Simulation summary

* tetragonal Rh2AlB2 (space group I4/mmm, tetragonal): PBEsol volume of the conventional unit cell 108.6 Å³, number of formula units Z 2